Task: estimate the HSE06+D3 result for CsZnInAs2 (Cccm).
Answer: net moment per formula unit 0.00 μB

Q: What does r²SCAN+D3(BJ) give for HfZrVTe4Se2 (P1, no. 1) (remark: another spin order may be lower)?
A: The net moment per formula unit is 1.40 μB.

Task: estimate the optB86b-vdW result for BiAsTe3 (P21/m).
Answer: net moment per formula unit 0.00 μB

Q: What does r2SCAN give for Mn6BSi2 (P-62m, no. 189)?
A: The net moment per formula unit is 17.88 μB.